Simulation summary

At the r2SCAN+rVV10 shifted to the HSE06 gap level, Cr2SeSBr2 (#25) shows a calculated onset above band gap of 0.00 eV, a direct absorption at 589 nm of 17 per μm and an efficiency of an ideal solar cell 0.5 μm thick by direct absorption of 33.4 %.

According to r2SCAN+D3(BJ), Sc4GeO8 (#12) (remark: doubtful: it includes the strain energy of another functional's geometry) has a formation energy of -3.32 eV per atom.

At the r2SCAN+U level, CoCr(BO3)2 (#148) (at 300 K) shows a lattice thermal conductivity within one 100 nm grain (a) of 26 W/(m K), a lattice thermal conductivity within one 100 nm grain (b) of 26 W/(m K) and a lattice thermal conductivity within one 100 nm grain (c) of 24 W/(m K).

At the r2SCAN with HSE06 band edges level, a vacancy on the Cl sublattice in RbZn2(BO3)Cl2 (#155) shows a transition level above valence band (+1/0) of 3.99 eV, a transition level below conduction band (+1/0) of 1.61 eV, a transition level above valence band (0/-1) of 4.60 eV and a transition level below conduction band (0/-1) of 1.00 eV.